DFT results

La2IrPtIn4 (Amm2)
functional: r2SCAN
D(EF) with spin-orbit interaction: 0.60 per eV per atom

TiVMoPt intermetallic (F-43m)
functional: r2SCAN
D(EF) with spin-orbit interaction: 1.05 per eV per atom

UPtIn (P-62m)
functional: r2SCAN
D(EF) with spin-orbit interaction: 0.82 per eV per atom

LaZnSbO (P4/nmm)
functional: r2SCAN
D(EF) with spin-orbit interaction: 0.004 per eV per atom

copper palladium telluride Cu3Pd3Te8 (R-3m)
functional: r2SCAN+rVV10
D(EF) with spin-orbit interaction: 0.62 per eV per atom

strontium platinum copper germanide Sr2Pt4CuGe3 (P-4m2)
functional: r2SCAN
D(EF) with spin-orbit interaction: 0.50 per eV per atom

BaPtZn2Ga intermetallic (Imm2)
functional: r2SCAN
D(EF) with spin-orbit interaction: 0.44 per eV per atom

Au8ZnGa2 intermetallic (P-1)
functional: r2SCAN
D(EF) with spin-orbit interaction: 0.22 per eV per atom